| crystal | symmetry | case | theory | remark | result |
|---|---|---|---|---|---|
| KBePO4 | Pna21 | O vacancy, site 4a at 0.01 0.59 0.01 | r²SCAN with HSE06 band edges | further charges may be stable; From another starting structure this defect rearranged the whole cell, so a lower form exists, its energies are upper limits, and its levels may be wrong | N_unpaired (q = +2) 0.00; N_unpaired (q = +1) 1; N_unpaired (q = 0) 0.00 |
| 1T-PtS₂ | - | sulfur-site arsenic (AsS) | r²SCAN+rVV10 with HSE06 band edges | - | N_unpaired (q = 0) 1; N_unpaired (q = -1) 0.00 |
| Ga1 P1 | - | phosphorus-on-gallium antisite defect (PGa) | r²SCAN with HSE06 band edges | - | N_unpaired (q = +2) 0.00; N_unpaired (q = +1) 1; N_unpaired (q = 0) 0.00; N_unpaired (q = -1) 1 |
| cerussite (PbCO3) | Pnma | Bi on Pb's site | r²SCAN with HSE06 band edges | further charges may be stable | N_unpaired (q = +1) 0.00; N_unpaired (q = 0) 1; N_unpaired (q = -1) 0.00 |
| Cu2 Ge1 S2 Se2 Zn1 | No. 31 | sulfur-site nitrogen (NS), site 2a at 0 0.34 0.11 | r²SCAN with HSE06 band edges | - | N_unpaired (q = 0) 1; N_unpaired (q = -1) 0.00 |
| Mg1 P2 Si1 | No. 33 | magnesium vacancy (VMg) | r²SCAN with HSE06 band edges | further charges may be stable | N_unpaired (q = +2) 0.00; N_unpaired (q = -1) 1; N_unpaired (q = -2) 0.00 |
| LiCuO | I4/mmm | Mg on Cu's site | r²SCAN with HSE06 band edges | - | N_unpaired (q = +1) 0.00; N_unpaired (q = 0) 1 |
| Ag2CdSiSe4 | I-42m | Se on Cd's site | r²SCAN+rVV10 with HSE06 band edges | further charges may be stable | N_unpaired (q = 0) 0.00; N_unpaired (q = -1) 1; N_unpaired (q = -2) 0.00 |
| Bi1 Cs1 F6 | No. 148 | fluorine vacancy (VF) | r²SCAN with HSE06 band edges | - | N_unpaired (q = +1) 0.00; N_unpaired (q = 0) 1; N_unpaired (q = -1) 0.00 |
| Ca1 Ga2 Se4 | No. 70 | calcium-site lithium (LiCa), site 16g at 0.12 0.12 0.37 | r²SCAN with HSE06 band edges | further charges may be stable | N_unpaired (q = 0) 1; N_unpaired (q = -1) 0.00 |
| Al4C2SeS | I-4 | C on S's site | r²SCAN with HSE06 band edges | - | N_unpaired (q = 0) 0.00; N_unpaired (q = -1) 1; N_unpaired (q = -2) 0.00 |
| Ba1 N10 Si7 | No. 7 | nitrogen-site carbon (CN), site 2a at 0.46 0.46 0.15 | r²SCAN with HSE06 band edges | further charges may be stable | N_unpaired (q = 0) 1; N_unpaired (q = -1) 0.00 |
| Cu2 Mg1 Sn1 Te4 | No. 82 | magnesium vacancy (VMg) | r²SCAN+rVV10 with HSE06 band edges | further charges may be stable | N_unpaired (q = -1) 1; N_unpaired (q = -2) 0.00 |
| Mo2 O7 Zn1 | No. 4 | oxygen-site chlorine (ClO), site 2a at 0.25 0.79 0.41 | r²SCAN with HSE06 band edges | - | N_unpaired (q = +1) 0.00; N_unpaired (q = 0) 1 |
| Al2 Si1 Te1 | No. 122 | aluminum-site manganese (MnAl) | r²SCAN+rVV10 with HSE06 band edges | further charges may be stable | N_unpaired (q = 0) 4; N_unpaired (q = -1) 5 |
| La2 Mg1 Ni1 O6 | No. 148 | lanthanum-site zirconium (ZrLa) | r²SCAN with HSE06 band edges | further charges may be stable | N_unpaired (q = +1) 0.00; N_unpaired (q = 0) 1 |
| cubic antiperovskite Na₃OCl | - | sodium-site cerium (CeNa) | r²SCAN with HSE06 band edges | further charges may be stable | N_unpaired (q = +3) 0.00; N_unpaired (q = +2) 1; N_unpaired (q = +1) 2 |
| Ga4SnS7 | Pc | Mg on Ga's site, site 2a at 0.5 0.07 0.0 | r²SCAN with HSE06 band edges | - | N_unpaired (q = +1) 0.00; N_unpaired (q = 0) 1; N_unpaired (q = -1) 0.00 |
| B1 Se3 Tl3 | No. 11 | interstitial boron (Bᵢ) | r²SCAN+rVV10 with HSE06 band edges | further charges may be stable | N_unpaired (q = +1) 0.00; N_unpaired (q = 0) 1; N_unpaired (q = -1) 0.00 |
| C₁₁H₁₀Cu₂I₂N₂S | No. 2 | copper vacancy (VCu), site 2i at 0.43 0.41 0.08 | r²SCAN+rVV10 with HSE06 band edges | - | N_unpaired (q = 0) 1; N_unpaired (q = -1) 0.00 |
| Ba2 P2 Se6 | No. 14 | selenium-site antimony (SbSe), site 4e at 0.33 0.52 0.26 | r²SCAN+rVV10 with HSE06 band edges | - | N_unpaired (q = +3) 0.00; N_unpaired (q = +2) 1; N_unpaired (q = 0) 1; N_unpaired (q = -1) 0.00 |
| Na3 O3 Sb1 | No. 217 | oxygen-site fluorine (FO) | r²SCAN with HSE06 band edges | - | N_unpaired (q = +1) 0.00; N_unpaired (q = 0) 1; N_unpaired (q = -1) 0.00 |
| double perovskite Ba₂MgMoO₆ | - | oxygen-site fluorine (FO) | r²SCAN with HSE06 band edges | further charges may be stable | N_unpaired (q = +1) 0.00; N_unpaired (q = 0) 1 |
| 4H-AlN | - | aluminum-site magnesium (MgAl), site 2a at 0 0 0 | r²SCAN with HSE06 band edges | further charges may be stable | N_unpaired (q = 0) 1; N_unpaired (q = -1) 0.00 |